## Pt2Cu3 (space group I4/mmm)
EAM (force field) results
remark: doubtful: it relaxed to a cell whose proportions differ from the given one's by over 8%
unit cell volume: 124.5 Å³
number of formula units Z: 2

## Ba5CdSn3 (space group No. 193)
r²SCAN results
volume of the unit cell (Z = 2): 729.0 Å³

## K2CuGaP2 (space group Ibam)
r²SCAN+rVV10 results
unit cell volume: 514.8 Å³
number of atoms in the cell: 24
volume per atom: 21.45 Å³

## NaTi4Co3O12 (space group Immm)
PBE+U results
volume of the conventional unit cell (40 atoms): 415.2 Å³
volume per atom: 10.38 Å³

## InGa5Sc2N8 (space group No. 111)
PET-OMAD-S (machine-learned potential) results
unit cell volume: 200.8 Å³
number of formula units Z: 1

## InAlAs2 (space group No. 26)
PET-OMat-S (machine-learned potential) results
unit cell volume: 210.8 Å³
number of formula units Z: 2

## GaAlB2N4 (space group No. 8)
r²SCAN+D3(BJ) results
unit-cell volume: 131.8 Å³
number of formula units Z: 2

## SmMgTl (space group No. 189)
r²SCAN results
unit cell volume: 236.7 Å³
number of formula units Z: 3